crystal & space group & method & computed energy gap for one spin direction [eV] \\
\hline
Ba2InSnO6 & Fm-3m & DFT-HSE06 & 3.78 \\
cubic Ag3Pb4F12 & Im-3, #204 & DFT-HSE06 & 4.35 \\
rhombohedral Np3AmO8 & R-3m, #166 & DFT-HSE06 & 5.24 \\
monoclinic Cs2Li2SrF7 & C2/m, #12 & DFT-HSE06 & 8.74 \\
NaCm2F8 & C2/m & DFT-HSE06 & 7.60 \\
Cu3NpBr8 & R-3m & DFT-HSE06 & 3.06 \\
trigonal PdGeIrO6 & P-31c, #163 & DFT-HSE06 & 0.96 \\
tetragonal FeTiO4 & I-4m2, #119 & DFT-HSE06 & 2.46 \\
rhombohedral LiPu3Cl8 & R-3m, #166 & DFT-HSE06 & 6.03 \\
orthorhombic TlNiPuS3 & Cmcm, #63 & DFT-HSE06 & 3.46 \\
Am5S6 & C2/m & DFT-HSE06 & 3.58 \\
Mn3S4 & Fd-3m & DFT-HSE06 & 2.70 \\